Simulation summary

CaF2-type NiSi2
functional: r2SCAN
cell volume V (Z = 4): 156.5 Å³
volume per atom: 13.04 Å³

ReWS2Se2 [Pm]
functional: rev-vdW-DF2
volume of the conventional unit cell (Z = 2): 231.2 Å³
volume per atom: 19.27 Å³